Calculated properties

r²SCAN+rVV10 shifted to the HSE06 gap predicts that monoclinic CsBaPSe4 in P21/m, monoclinic has a long-wavelength index of refraction of 2.21, a clamped-ion dielectric permittivity ε(∞) of 4.87, a refractive index n (λ = 589 nm) of 2.33, a long-wavelength birefringence of 0.070, a birefringence Δn at 589 nm of 0.119 and an energy at which direct absorption first reaches 1 per micrometre of 2.70 eV.

r²SCAN+rVV10 shifted to the HSE06 gap gives hexagonal sodium barium bismuth arsenide (Na3Ba3BiAs2) in P-62m, hexagonal a long-wavelength index of refraction of 2.93, a clamped-ion dielectric permittivity ε(∞) of 8.59, a refractive index n (λ = 589 nm) of 3.66, a long-wavelength birefringence of 0.012, a birefringence Δn at 589 nm of 0.407 and an energy at which direct absorption first reaches 1 per micrometre of 1.49 eV.

r²SCAN shifted to the HSE06 gap gives triclinic Rb2UO2Cl4·2H2O in P-1, triclinic a long-wavelength index of refraction of 1.63, a clamped-ion dielectric permittivity ε(∞) of 2.66, a refractive index n (λ = 589 nm) of 1.66, a long-wavelength birefringence of 0.018, a birefringence Δn at 589 nm of 0.029 and an Abbe coefficient of 34.

r²SCAN+U shifted to the HSE06 gap predicts that monoclinic Mn2Si2O7 in C2/m, monoclinic has a long-wavelength index of refraction of 1.88, a clamped-ion dielectric permittivity ε(∞) of 3.53, a refractive index n (λ = 589 nm) of 1.93, a long-wavelength birefringence of 0.232, a birefringence Δn at 589 nm of 0.266 and an Abbe coefficient of 21.

r²SCAN+rVV10 shifted to the HSE06 gap predicts that monoclinic C12H11NO3 in Pc, monoclinic has a long-wavelength index of refraction of 1.76, a clamped-ion dielectric permittivity ε(∞) of 3.11, a refractive index n (λ = 589 nm) of 1.81, a long-wavelength birefringence of 0.242, a birefringence Δn at 589 nm of 0.268 and an Abbe coefficient of 22.

r²SCAN shifted to the HSE06 gap gives monoclinic AgC2N5 in P21/c, monoclinic a long-wavelength index of refraction of 1.88, a clamped-ion dielectric permittivity ε(∞) of 3.55, a refractive index n (λ = 589 nm) of 1.93, a long-wavelength birefringence of 0.519, a birefringence Δn at 589 nm of 0.566 and an Abbe coefficient of 27.

r²SCAN+rVV10 shifted to the HSE06 gap predicts that K8TiP4 in Fd-3m has a long-wavelength index of refraction of 2.35, a clamped-ion dielectric permittivity ε(∞) of 5.53, a refractive index n (λ = 589 nm) of 2.90, an energy at which direct absorption first reaches 1 per micrometre of 1.64 eV, a calculated absorption onset relative to the band gap of 0.38 eV and an energy at which direct absorption first reaches 10 per micrometre of 2.06 eV.

r²SCAN shifted to the HSE06 gap gives PmZn3P3 in P63/mmc a long-wavelength index of refraction of 3.40, a clamped-ion dielectric permittivity ε(∞) of 11.6, a refractive index n (λ = 589 nm) of 4.37, a long-wavelength birefringence of 0.064, a birefringence Δn at 589 nm of 0.629 and an energy at which direct absorption first reaches 1 per micrometre of 1.92 eV.